Calculated properties

Q: What does HSE06 give for MgZr2N2I4 in C2/m?
A: The calculated minimum direct band gap is 3.15 eV.

Task: estimate the HSE06 result for Na2SrPb2Te4 in R-3m, No. 166.
Answer: calculated minimum direct band gap 2.10 eV

Task: estimate the HSE06 result for LiFeS2 in I-42d.
Answer: calculated minimum direct band gap 2.72 eV

Q: What does HSEsol give for ordered Na0.5Li0.5GaTe2 in I222, No. 23?
A: The calculated minimum direct band gap is 1.11 eV, the density is 5.19 g/cm^3 and the formation energy ΔEcp relative to the most competing phases is 49 meV atom⁻¹.

Task: estimate the HSE06 result for thallium molybdate (Tl2MoO4) in C2, No. 5.
Answer: calculated minimum direct band gap 4.07 eV

Task: estimate the HSE06 result for CsYHgTe3 in Cmcm.
Answer: calculated minimum direct band gap 1.74 eV

Q: What does HSE06 give for Mg2PBr in R-3m?
A: The calculated minimum direct band gap is 2.24 eV.

Q: What does HSE06+D3 give for K4Li2BiSb in Pmma, No. 51?
A: The calculated minimum direct band gap is 1.34 eV, the density is 3.13 g/cm^3 and the formation energy ΔEcp relative to the most competing phases is 61 meV atom⁻¹.